Simulation summary

According to DFT (r2SCAN), the Zr-Co-Al compound ZrCo₂Al₅ (I4/mmm) has a mass per unit volume of 4.99 g cm⁻³, a formation energy with respect to competing phases of 14 meV atom⁻¹, an E_coh per atom of 4.66 eV atom⁻¹ and an electronic DOS g(EF) of 0.40 per eV per atom. At the DFT (r2SCAN) level, Sr₂GaNbO₆ (strontium gallium niobium oxide) (I4/m) shows an axial strain εa (%) at a volume strain of 1% of 0.35 and a relative change in cell parameter c (%) for a relative volume change of 1% of 0.29. According to r2SCAN+U, Na2SrUBr8 (P2/m) has a formation energy from the elements of -1.85 eV atom⁻¹. At the r2SCAN+rVV10 with HSE06 band edges level, Sn_Cd in CdSnAsP (I2₁2₁2₁) (in the growth environment that most promotes this defect) (remark: further charges may be stable) shows a formation energy in the +2 charge state with the Fermi level at the valence band maximum of -0.47 eV, a formation energy in the +1 charge state with the Fermi level at the valence band maximum of 0.25 eV and a formation energy in the 0 charge state with the Fermi level at the valence band maximum of 0.99 eV.